Simulation summary

## K2PbVCl6 (space group P-1)
r2SCAN+U+rVV10 results
calculated band gap: 2.8 eV

## La3Co2Sn4 (space group C2/m)
r2SCAN results
normalized volume derivative of the magnetic moment, (V/M)(dM/dV): 0.65
B: 65.6 GPa